Calculated properties

formula; symmetry; theory; result
Zn15Ge16BiP32; I-4, tetragonal; DFT (r2SCAN); "ρ_calc 4.27 g cm⁻³; E_compound − E_competing phases 43 meV per atom; cohesive energy of the solid 3.27 eV/atom; total DOS at the Fermi energy 0.16 per eV per atom"
Cu2Mg7S8; P-3m1; DFT (r2SCAN); "ρ_calc 3.17 g cm⁻³; cohesive energy of the solid 3.93 eV/atom"